Computed values

Calculations on Bi₂S₃ (space group C2/m, #12) with r²SCAN+rVV10 (remark: has imaginary modes) yield a most negative phonon frequency of -11 cm-1, a phonon cutoff frequency of 295 cm-1 and a highest zone-centre LO frequency of 295 cm-1. Calculations on La₃Ni₄Sn₂ (space group C2/m, #12) with r²SCAN yield a Sn 5s electron count per atom (filled states) of 1.3, a normalized first moment of the occupied Sn 5s projected density of states about EF of -7.97 eV, a Sn 5p electron count per atom (filled states) of 3.0 and a normalized first moment of the occupied Sn 5p projected density of states about EF of -2.75 eV.